Y₇CoSe₅ (space group Cmc2₁, No. 36) was studied in r2SCAN meta-GGA, where its conventional cell volume (52 atoms) equals 1290 Å³.

Within r2SCAN meta-GGA, As₂GaN₃ (space group P3m1, No. 156) is found to have a conventional cell volume of 98.88 Å³ and a number of atoms in the cell of 6.

Within GGA-PBEsol, SrMg₂Pb (space group P4/mmm, No. 123) is found to have a conventional cell volume (4 atoms) of 118.2 Å³.

Within MACE-MPA-0 (machine-learned potential), Ag₂ZnSiS₂Te₂ (space group C2, No. 5) is found to have a conventional cell volume of 413.8 Å³ and a number of formula units Z of 2.

Within r2SCAN meta-GGA, SrCu2O4 (space group Pmna) is found to have a conventional cell volume (Z = 2) of 191.4 Å³.

Within HSE06+D3, Sn₂H₆Cl₅SeTa (space group Cmc2₁, No. 36) is found to have a conventional cell volume (60 atoms) of 1403 Å³ and a volume per atom of 23.39 Å³.

KIn₃I₄ (space group Cmmm, No. 65) was studied in r2SCAN meta-GGA, where its conventional cell volume equals 691.5 Å³, its number of formula units Z equals 2 and its volume per atom equals 43.22 Å³.

CuAg₂ (space group Fmmm, No. 69) was studied in SOGGA (remark: doubtful: the cells may differ in a second way, such as a distortion that only some of them made, so their differences needn't come from the stated change), where its conventional cell volume (Z = 4) equals 176.6 Å³ and its volume per atom equals 14.71 Å³.